BNH (C2/m); r2SCAN+rVV10; magnetic moment: 0.00 μB/formula unit
C15b YMgNi₄; r2SCAN (remark: the magnetic order is undecided); net moment per formula unit: 0.47 μB
La₃Ru₂CuI (R3m); r2SCAN; total magnetic moment per formula unit: 0.00 μB
KSrPdSb (Ama2); r2SCAN; magnetic moment per formula unit: 0.00 μB
LaIn₂Sn₂ (P4/m); PBE; total magnetic moment: 0.00 μB per formula unit
FeNi₁₂Sn₃ (P4/mmm); r2SCAN; magnetic moment: 6.14 μB/formula unit
MnFePtNi (Imm2); MS-PBEl; total magnetic moment per formula unit: 0.00 μB
FeSi-type chromium monosilicide; r2SCAN (remark: in its own antiferromagnetic order); total magnetic moment per formula unit: 0.00 μB
K₂ReCl₂F₄ (P2₁/m); r2SCAN (remark: the magnetic order is undecided); total magnetic moment per formula unit: 0.00 μB
Fe₂InO₄ (P2/c); r2SCAN; total spin moment: 0.00 μB per formula unit
Nb₂B (I4/mcm); r2SCAN; total magnetic moment per formula unit: 0.00 μB
Mn5Co6Si (Immm); PBEsol; magnetic moment: 20.85 μB/formula unit